DFT results

crystal & space group & functional & remark & result \\
\hline
GdV$_2$O$_4$ & I4$_1$/amd, tetragonal & r2SCAN+rVV10 & the magnetic order is undecided & total magnetic moment 0.00 μB/formula unit \\
Ba$_2$MnVO$_6$ & Fm$\bar{3}$m, cubic & r2SCAN meta-GGA & another spin order may be lower & total magnetic moment per formula unit 3.99 μB \\
Na$_2$Al$_2$Si$_3$O$_{10}$ & Fdd2, orthorhombic & r2SCAN meta-GGA & - & total spin moment per formula unit 0.00 μB \\
SrCrSbO$_4$ & Pnma, orthorhombic & PBE+U & another spin order may be lower & magnetic moment 3.00 μB/formula unit \\